Computed values

1. VFeGa (I4mm): r2SCAN meta-GGA E_hull 101 meV per atom, atomization energy per atom 4.18 eV per atom, DOS at the Fermi level 0.79 per eV per atom, bare electronic specific heat coefficient γ 5.61 mJ/(mol K²), density 7.56 g/cm3
2. Ag2ZnF5 (Cmcm): r2SCAN meta-GGA E_hull 74 meV per atom, atomization energy per atom 3.14 eV per atom, DOS at the Fermi level 0.23 per eV per atom, bare electronic specific heat coefficient γ 4.24 mJ/(mol K²), density 5.04 g/cm3
3. Rb3AgSe4 (Immm): r2SCAN+rVV10 E_hull 87 meV per atom, atomization energy per atom 2.88 eV per atom, DOS at the Fermi level 0.39 per eV per atom, bare electronic specific heat coefficient γ 7.36 mJ/(mol K²), density 4.18 g/cm3
4. Hf2TiPd2Al5 (P4/mbm): r2SCAN meta-GGA E_hull 90 meV per atom, atomization energy per atom 4.96 eV per atom, DOS at the Fermi level 0.44 per eV per atom, bare electronic specific heat coefficient γ 10.4 mJ/(mol K²), density 7.44 g/cm3, formation enthalpy with spin-orbit coupling -0.599 eV per atom
5. NiCo2PdTe6 (R3): r2SCAN meta-GGA E_hull 80 meV per atom, atomization energy per atom 3.33 eV per atom, DOS at the Fermi level 0.49 per eV per atom, bare electronic specific heat coefficient γ 11.5 mJ/(mol K²), density 7.86 g/cm3, formation enthalpy with spin-orbit coupling -0.144 eV per atom
6. SrFeCoGe2 (I-4m2): r2SCAN meta-GGA E_hull 142 meV per atom, atomization energy per atom 4.08 eV per atom, DOS at the Fermi level 0.43 per eV per atom, bare electronic specific heat coefficient γ 5.10 mJ/(mol K²), density 6.29 g/cm3
7. Ti6ZnSb (P-6m2): r2SCAN meta-GGA E_hull 29 meV per atom, atomization energy per atom 4.28 eV per atom, DOS at the Fermi level 0.74 per eV per atom, bare electronic specific heat coefficient γ 14.00 mJ/(mol K²), density 5.82 g/cm3, formation enthalpy with spin-orbit coupling -0.259 eV per atom
8. Ti2CoIr2CuIn2 (P-4m2): r2SCAN meta-GGA E_hull 54 meV per atom, atomization energy per atom 5.09 eV per atom, DOS at the Fermi level 0.55 per eV per atom, bare electronic specific heat coefficient γ 10.40 mJ/(mol K²), density 11.28 g/cm3, formation enthalpy with spin-orbit coupling -0.452 eV per atom
9. Y4Si7 (Pmm2): r2SCAN meta-GGA E_hull 81 meV per atom, atomization energy per atom 5.09 eV per atom, DOS at the Fermi level 0.39 per eV per atom, bare electronic specific heat coefficient γ 10.0 mJ/(mol K²), density 4.15 g/cm3
10. Y2CoP (Amm2): r2SCAN meta-GGA E_hull 77 meV per atom, atomization energy per atom 5.01 eV per atom, DOS at the Fermi level 0.50 per eV per atom, bare electronic specific heat coefficient γ 4.76 mJ/(mol K²), density 5.41 g/cm3
11. Sr2Au6Ge3 (P-62m): r2SCAN meta-GGA E_hull 23 meV per atom, atomization energy per atom 3.73 eV per atom, DOS at the Fermi level 0.42 per eV per atom, bare electronic specific heat coefficient γ 10.9 mJ/(mol K²), density 10.91 g/cm3, formation enthalpy with spin-orbit coupling -0.485 eV per atom
12. ScMgZrCu (P4mm): r2SCAN meta-GGA E_hull 90 meV per atom, atomization energy per atom 3.89 eV per atom, DOS at the Fermi level 0.95 per eV per atom, bare electronic specific heat coefficient γ 8.96 mJ/(mol K²), density 4.71 g/cm3
13. Ti5Co6Ni (Immm): r2SCAN meta-GGA E_hull 56 meV per atom, atomization energy per atom 5.02 eV per atom, DOS at the Fermi level 0.54 per eV per atom, bare electronic specific heat coefficient γ 15.4 mJ/(mol K²), density 7.04 g/cm3
14. TaVWMo (F-43m): r2SCAN meta-GGA E_hull 67 meV per atom, atomization energy per atom 6.65 eV per atom, DOS at the Fermi level 0.85 per eV per atom, bare electronic specific heat coefficient γ 8.04 mJ/(mol K²), density 13.63 g/cm3, formation enthalpy with spin-orbit coupling -0.091 eV per atom
15. Y3Ga2Ge2 (C2/m): r2SCAN meta-GGA E_hull 51 meV per atom, atomization energy per atom 4.52 eV per atom, DOS at the Fermi level 0.50 per eV per atom, bare electronic specific heat coefficient γ 8.19 mJ/(mol K²), density 5.91 g/cm3
16. CaY3Se4 (I4/mmm): r2SCAN meta-GGA E_hull 14 meV per atom, atomization energy per atom 5.14 eV per atom, DOS at the Fermi level 0.38 per eV per atom, bare electronic specific heat coefficient γ 7.20 mJ/(mol K²), density 5.34 g/cm3
17. SrPtAuGa2 (P4/nmm): r2SCAN meta-GGA E_hull 0.0 meV per atom, atomization energy per atom 4.12 eV per atom, DOS at the Fermi level 0.44 per eV per atom, bare electronic specific heat coefficient γ 5.25 mJ/(mol K²), density 9.98 g/cm3, formation enthalpy with spin-orbit coupling -0.796 eV per atom
18. CaAu2Zn6 (P4/mmm): r2SCAN meta-GGA E_hull 62 meV per atom, atomization energy per atom 2.27 eV per atom, DOS at the Fermi level 0.29 per eV per atom, bare electronic specific heat coefficient γ 6.12 mJ/(mol K²), density 8.82 g/cm3, formation enthalpy with spin-orbit coupling -0.301 eV per atom
19. BaPt2Sb2 (C2/m): r2SCAN meta-GGA E_hull 0.0 meV per atom, atomization energy per atom 4.60 eV per atom, DOS at the Fermi level 0.50 per eV per atom, bare electronic specific heat coefficient γ 5.85 mJ/(mol K²), density 10.51 g/cm3, formation enthalpy with spin-orbit coupling -0.869 eV per atom; vs observed: Sommerfeld coefficient = 8.6 mJ/(mol K²) (monoclinic variant of CaBe2Ge2 type, polycrystal)
20. KPbCu2Br6 (P1): r2SCAN+rVV10 E_hull 45 meV per atom, atomization energy per atom 3.00 eV per atom, DOS at the Fermi level 0.13 per eV per atom, bare electronic specific heat coefficient γ 3.0 mJ/(mol K²), density 5.32 g/cm3, formation enthalpy with spin-orbit coupling -0.852 eV per atom
21. ScRuRhGa (F-43m): r2SCAN meta-GGA E_hull 25 meV per atom, atomization energy per atom 5.41 eV per atom, DOS at the Fermi level 0.61 per eV per atom, bare electronic specific heat coefficient γ 5.80 mJ/(mol K²), density 8.94 g/cm3
22. MgTiIrGa (F-43m): r2SCAN meta-GGA E_hull 87 meV per atom, atomization energy per atom 4.66 eV per atom, DOS at the Fermi level 0.32 per eV per atom, bare electronic specific heat coefficient γ 3.00 mJ/(mol K²), density 9.10 g/cm3, formation enthalpy with spin-orbit coupling -0.560 eV per atom
23. GaVO2 (R-3m): r2SCAN meta-GGA E_hull 146 meV per atom, atomization energy per atom 5.27 eV per atom, DOS at the Fermi level 0.25 per eV per atom, bare electronic specific heat coefficient γ 2.36 mJ/(mol K²), density 5.64 g/cm3
24. Ba4Ir3Ag (Pm): r2SCAN meta-GGA E_hull 94 meV per atom, atomization energy per atom 4.26 eV per atom, DOS at the Fermi level 0.20 per eV per atom, bare electronic specific heat coefficient γ 3.68 mJ/(mol K²), density 8.28 g/cm3, formation enthalpy with spin-orbit coupling -0.193 eV per atom
25. Y4Ir2Au (R-3m): r2SCAN meta-GGA E_hull 34 meV per atom, atomization energy per atom 5.72 eV per atom, DOS at the Fermi level 0.52 per eV per atom, bare electronic specific heat coefficient γ 8.61 mJ/(mol K²), density 9.55 g/cm3, formation enthalpy with spin-orbit coupling -0.842 eV per atom
26. Sr3Ga5 (Cmcm): r2SCAN meta-GGA E_hull 33 meV per atom, atomization energy per atom 2.99 eV per atom, DOS at the Fermi level 0.27 per eV per atom, bare electronic specific heat coefficient γ 5.04 mJ/(mol K²), density 5.04 g/cm3
27. ZrNbSn (I4/mmm): r2SCAN meta-GGA E_hull 0.0 meV per atom, atomization energy per atom 5.59 eV per atom, DOS at the Fermi level 0.50 per eV per atom, bare electronic specific heat coefficient γ 3.54 mJ/(mol K²), density 7.89 g/cm3, formation enthalpy with spin-orbit coupling -0.469 eV per atom
28. Ni2RhTe2 (P2_1/m): r2SCAN meta-GGA E_hull 110 meV per atom, atomization energy per atom 4.04 eV per atom, DOS at the Fermi level 0.58 per eV per atom, bare electronic specific heat coefficient γ 6.85 mJ/(mol K²), density 8.59 g/cm3, formation enthalpy with spin-orbit coupling -0.172 eV per atom
29. Ti3PdAu (I4mm): r2SCAN meta-GGA E_hull 72 meV per atom, atomization energy per atom 4.72 eV per atom, DOS at the Fermi level 0.57 per eV per atom, bare electronic specific heat coefficient γ 6.65 mJ/(mol K²), density 8.92 g/cm3, formation enthalpy with spin-orbit coupling -0.421 eV per atom
30. CuAg5Ga4 (C2/m): r2SCAN meta-GGA E_hull 115 meV per atom, atomization energy per atom 2.88 eV per atom, DOS at the Fermi level 0.27 per eV per atom, bare electronic specific heat coefficient γ 6.4 mJ/(mol K²), density 8.68 g/cm3
31. Ag2SbTeS4 (C2/c): r2SCAN meta-GGA E_hull 116 meV per atom, atomization energy per atom 2.85 eV per atom, DOS at the Fermi level 0.37 per eV per atom, bare electronic specific heat coefficient γ 7.04 mJ/(mol K²), density 5.65 g/cm3, formation enthalpy with spin-orbit coupling -0.044 eV per atom
32. PdAuGa (P-62m): r2SCAN meta-GGA E_hull 0.0 meV per atom, atomization energy per atom 3.90 eV per atom, DOS at the Fermi level 0.18 per eV per atom, bare electronic specific heat coefficient γ 1.29 mJ/(mol K²), density 13.1 g/cm3, formation enthalpy with spin-orbit coupling -0.444 eV per atom